Computed values

Q: What does DFT-r2SCAN give for InWN2 (P-6m2)?
A: The optical transmission window width above the lowest-energy plasmon is 0.45 eV, the width of the hyperbolic energy window is 0.30 eV, the CIE 1976 a,b chroma is 10, the perceptual lightness L* is 63, the a* is -7 and the CIE 1976 colour parameter b* is -7.